Simulation summary

r2SCAN+rVV10 run on K3BeCl5 in I4/mcm finished: E above hull = 0.0 meV/atom, cohesive energy (E_coh) = 3.62 eV/atom, calculated density = 2.23 g cm⁻³
HSE06 run on ScZrZn2 in Fm-3m finished: V/N = 18.6 A^3/atom
r2SCAN run on Ba₂YNbO₆ in I4/m, calculated at 300 K finished: cubic anharmonic force as a percentage of the harmonic force at classical thermal displacements = 14, Γ_4ph as a percentage of Γ_total for heat-carrying phonons = 22, percentage contribution of tunneling to thermal conductivity = 27
r2SCAN run on LuAlO₃ in Imma finished: V/N = 9.9 A^3/atom
r2SCAN+rVV10 run on TiSi₂(111) (Fddd) deposited on rhombohedral CaPdF₆(011̄2) finished: shortest interatomic distance across the interface = 1.60 Å, interface dipole potential step ΔV = -2.51 eV
PBEsol run on Cs3NaSe in Pm-3m finished: lowest zone-centre optic mode frequency (negative when imaginary) = 20.90 cm^-1, birefringence (ne − no) = 0.000
r2SCAN run on Zr₄SnN₃ in P6₃/mmc finished: N(EF) including spin-orbit coupling = 0.36 per eV per atom
r2SCAN run on Ti₈Pd₃Ag in P4/mmm finished: real part of the dielectric constant at a wavelength of 633 nm = -5.9, Im(ε) at 633 nm = 27